Computed values

formula, symmetry, case, method, short-wavelength limit of anomalous group-velocity dispersion in a waveguide [nm]
Sn3GeO8, P3221, gap: HSE06, "MPB, on r²SCAN with the gap of HSE06", 812